Computed values

Sn$_{2}$Bi$_{10}$Se$_{9}$O$_{12}$ (Cm) (far pair) was studied in r2SCAN, where its shortest Sn–Sn distance equals 5.180 Å. Within r²SCAN+rVV10, Ca$_{3}$Pm$_{3}$TlGeN$_{2}$ (R-3m) is found to have a crystal density of 6.16 g cm⁻³, an E$_{hull}$ (compound itself excluded from the hull) of 46 meV per atom and a density of states at the Fermi level of 0.05 per eV per atom. the silver rhenium chloride Ag$_{3}$ReCl$_{8}$ (C222) was studied in r²SCAN+rVV10, where its Re atomic magnetic moment μ(Re) equals 1.64 Bohr magnetons. Aluminum-site silver (Ag$_\text{Al}$) in Nb$_{2}$AlC MAX phase (25% Ag) was studied in r2SCAN, where its lattice parameter a equals 3.113 Å, its lattice parameter c equals 14.03 Å, its average distance from the impurity site to the 12 nearest atoms equals 3.049 Å and its relative change in mean atomic volume equals 1.260 %.